Computed values

Zn$_4$HgS$_3$Se$_2$ in R3m by PET-OMAD-S (machine-learned potential) → cell volume (hexagonal axes) 646.3 Å³, number of formula units Z 3, volume per atom 21.54 Å³
ZrMoN2 in P3m1 by DFT-PBEsol → cell volume 130.7 Å³, number of atoms in the cell 12
YTiNi4Ga2 in P-6m2 by SOGGA → cell volume (8 atoms) 113.5 Å³
Ga$_6$Mn$_2$Zr$_3$ in Pmmn by DFT-PBE → cell volume (22 atoms) 368.7 Å³
NbMn2 in P63/mmc by RPBE → cell volume 163.4 Å³, number of formula units Z 4
TaNS in R$\bar{3}$m by r2SCAN+rVV10 → cell volume (hexagonal axes) 278.6 Å³, number of atoms in the cell 18
Rh$_3$PrB$_2$ in P6/mmm by BEEF-vdW → cell volume 82.25 Å³, number of formula units Z 1, volume per atom 13.71 Å³
Mo$_2$TaN$_4$ in Pmma by DFT-r2SCAN → cell volume 155.3 Å³, number of formula units Z 2
NbCo2Ag in Pm-3m by PET-OMat-S (machine-learned potential) → cell volume 227.8 Å³, number of formula units Z 4
CoY in R$\bar{3}$m by DFT-r2SCAN → cell volume (hexagonal axes) 274.7 Å³, number of formula units Z 6
InSc$_2$Se in R3m by DFT-r2SCAN → cell volume (hexagonal axes) 271.8 Å³, number of formula units Z 3
TaPt2S2Se4 in Cm by rVV10 → cell volume (18 atoms) 386.1 Å³, volume per atom 21.45 Å³